1. RhSbSe4 in C2/m, at 300 K: r2SCAN+rVV10 cubic anharmonic force as a percentage of the harmonic force at classical thermal displacements 15, four-phonon percentage of the total scattering rate of heat-carrying phonons 4, percent of lattice heat conduction due to interband phonon tunneling 0.00
2. monoclinic AlKO12P4 in C2/m, T/K = 600: r2SCAN median speed of heat-carrying phonons 1.9 km s⁻¹
3. clinoenstatite-type magnesium metagermanate, Mg_Ge: r2SCAN with HSE06 band edges emission bandwidth at 300 K for hole capture by a center of charge -2 0.62 eV
4. RhSi2Y2, (100) slab, with a thickness of about 13 Å, orientation given in the ordered crystal's own axes: PBEsol lattice parameter a 4.403 Å, unit-cell parameter b 6.504 Å, avg. NN distance rNN 2.651 Å, vertical distance between the top and bottom atoms 11.94 Å
5. C20H13Br2N in P-1: HSE06+D3 mass per unit volume 1.643 g/cm³, avg. NN distance rNN 1.193 Å, lattice parameter a 9.216 Å, unit-cell parameter b 9.785 Å, c 11.27 Å, ⟨d⟩ from the N site to its 3 NNs 1.395 Å
6. anti-rutile dititanium nitride: r2SCAN unscreened intraband plasma energy 3.95 eV, unscreened plasma energy (minimum over polarisation directions) 3.14 eV, lowest bulk plasmon energy 9.32 eV, total solar absorptance of an opaque surface 47 %, daylight transmittance of a 10 nm film 23 %, spectral width of the indefinite-permittivity range 0.00 eV
7. hexagonal Al3LaY5 in P-62m: r2SCAN formation energy per atom -0.3 eV/atom
8. rhombohedral Li4NbO12Ta3 in R3: r2SCAN low-frequency dielectric constant 38
9. Bi2PdAuO6 in P21/c: r2SCAN E above hull 114 meV per atom, E_coh 3.67 eV/atom, mass per unit volume 9.47 g/cm³, spin-orbit-corrected formation energy per atom -0.674 eV/atom
10. cubic ScW2 in Fd-3m: r2SCAN computed band gap 0.0 eV
11. monoclinic Hf5N6Ta in C2/m: r2SCAN elastic stiffness constant C46 65.0 GPa
12. hexagonal AsNb3Te3 in P6_3/m: r2SCAN mass per unit volume 7.16 g/cm³, E_compound − E_competing phases -13 meV per atom, E_coh 4.78 eV/atom, DOS at the Fermi level 0.35 per eV per atom
13. orthorhombic AlSbO4 (aluminum antimonate) in Pbcn: Boltzmann equation in r2SCAN off-diagonal share of the lattice thermal conductivity at 300 K from r2SCAN Boltzmann transport 1.31 %, κph anisotropy ratio (max/min, 300 K, r2SCAN-BTE) 1.67, smallest principal value of the lattice thermal conductivity tensor at 300 K from the Boltzmann transport equation with r²SCAN 23.36 W m⁻¹ K⁻¹, mean ratio of phonon line width to phonon frequency at 300 K (DFT-BTE, r2SCAN) 0.54 %, κl,avg (300 K, phonon BTE, r2SCAN) 31.47 W m⁻¹ K⁻¹
14. rhombohedral chromium tribromide (01-15) surface, terminated by Br over Br: r2SCAN+U+rVV10 atom-projected moment m of the Cr atoms closest to the surface 2.81 μB
15. tetragonal PrOBr (praseodymium oxybromide) in P4/nmm, N_O: r2SCAN+rVV10 with HSE06 band edges unpaired electron count at charge +2 1, unpaired electron count at charge 0 1, unpaired electron count at charge -1 0.00
16. IrAgZn2 in P4/mmm: r2SCAN K0 142 GPa
17. rhombohedral SbScSe3 in R3m, T/K = 600: r2SCAN+rVV10 median group velocity of heat-carrying phonons along the direction of highest thermal conductivity 1.6 km s⁻¹, median relaxation time of heat-carrying phonons along the highest-κ direction 6.2 ps
18. cubic InOTi3 in Pm-3m: r2SCAN ε1 at 633 nm 3.5, dielectric loss factor ε″ at 633 nm wavelength 24
19. RbAg2VS4 in Ama2: r2SCAN+rVV10 mass per unit volume 3.93 g/cm³, E_coh 3.84 eV/atom
20. orthorhombic-II hafnium oxide: PBEsol hole eff. mass (directional harmonic avg.) 1.000 m_0
21. tetragonal Fe2Li2O5Se2Sr3 in I4/mmm: PBEsol magnetic moment per atom 0.6 μB/atom
22. orthorhombic GaIn4SeTe4 (100) surface in Imm2, 6.4 Å thick layer: r2SCAN work function Φ 4.7 eV
23. cubic Fe(110)/tetragonal CuInSe2(110) interface: r2SCAN+rVV10 shortest interatomic distance across the interface 2.40 Å, interface dipole Δ 0.374 eV
24. orthorhombic CoPd2 in Immm: r2SCAN Poisson's ratio (Hill) 0.347, longitudinal sound speed in the polycrystalline material 4.843 km s⁻¹, transverse wave speed cT in a polycrystalline solid 2.341 km s⁻¹, Debye temperature ΘD from the average sound velocity 325.7 K
25. monoclinic S6ScTa2 in C2/m: r2SCAN+rVV10 Ta–S nearest-neighbor distance 2.37 Å, Sc–S nearest-neighbor distance 2.54 Å
26. tetragonal AgPt2Sn in P4/mmm: r2SCAN density of states at the Fermi energy 0.31 per eV per atom
27. CoPS in Pmn21: r2SCAN K0 158 GPa
28. cubic Be5Pt in F-43m, (001) plane strained biaxially by -3.6%: PET-OMat-S (machine-learned potential) energy difference ΔE with respect to the unstrained lattice 33.94 meV per atom, average in-plane normal stress (+ tensile, − compressive) -18.23 GPa
29. Au2Cu2SnSb in I4mm: MS1 average DOS within approximately ±0.2 eV of the Fermi level 0.295 states/eV per atom
30. cubic CCr3Ga in Pm-3m: r2SCAN unscreened intraband plasma energy 3.04 eV, lowest bulk plasmon energy 16.47 eV, total solar absorptance of an opaque surface 51 %, daylight transmittance of a 10 nm film 22 %, average imaginary part of the interband relative permittivity (800–2500 nm) 13
31. rock-salt NbN(100)/B1 MgO(100) Schottky contact: r2SCAN+rVV10 with HSE06 band edges (remark: this method failed a lab check: a barrier's change between two metals on one substrate) electron Schottky barrier 2.84 eV, hole Schottky barrier 3.86 eV
32. a-Al27.2Lu12.8O60: r2SCAN+rVV10 (remark: a learned potential made the glass; this method failed its lab check; its conductivities tend to be low) κAF at 600 K 1.13 W m⁻¹ K⁻¹